Computed values

When Zr₄AlC₂ (space group Cmcm) is calculated with r2SCAN, the Bader partial charge averaged over Zr sites is 1.45 e, the Bader partial charge averaged over Al sites is -1.46 e and the Bader partial charge averaged over C sites is -2.17 e.